Compound & Symmetry & Case & Theory & Result \\
\hline
AuAsSe & Pca2₁, #29 & - & HSE06 + SOC & undoped Seebeck coefficient with scattering by density of states (600 K) -495 μV/K; undoped Seebeck coefficient with scattering by density of states (900 K) -330 μV/K \\
Ag5Al & P4/mmm & +1.5% uniaxial strain along [100], other dimensions held & r²SCAN & mean distance to the nearest neighbour 2.845 Å; shortest distance from Ag to its first shell of neighbours 2.782 Å; longest distance from Ag to its first shell of neighbours 2.957 Å \\
C₄H₁₅N₉O₁₂ & P-1, #2 & - & r2SCAN+rVV10 & electrons per atom (filled shells, C 2p) 2.5; band centre from the valence band top (filled shells, C 2p) -5.53 eV; electrons per atom (filled shells, H 1s) 0.5; band centre from the valence band top (filled shells, H 1s) -7.70 eV; electrons per atom (filled shells, O 2p) 4.5; band centre from the valence band top (filled shells, O 2p) -3.81 eV \\
C₅H₃AgO₃ & P2₁/c, #14 & - & r2SCAN+rVV10 & electron mass within layers 2.5 m_e; electron density of states mass 4.8 m_e; effective density of conduction states at 300 K 2.6e+20 per cm³; distance to the next conduction band 0.00 eV; hole mass 2.7 m_e; hole mass within layers 1.8 m_e \\
Sr₃Ga₂Ge₃ & Cmcm, #63 & - & r²SCAN & field gradient Vzz (Ga) 1.90 ×10²¹ V/m²; field gradient's asymmetry (Ga) 0.62; quadrupole coupling size (Ga) 7.87 MHz; highest NQR line (Ga) 4.18 MHz \\
NbIrSi & P21/m & - & r²SCAN & mean Bader charge (Nb) 1.32 e; mean Bader charge (Ir) -1.66 e; mean Bader charge (Si) 0.34 e \\
HfSe₂S & P2₁/m, #11 & - & r²SCAN & formation energy -1.3 eV per atom \\
Cs2Li2PuTe4 & C2/m & - & r2SCAN+rVV10 & quadrupole coupling size (Li) 0.027 MHz; highest NQR line (Li) 0.015 MHz \\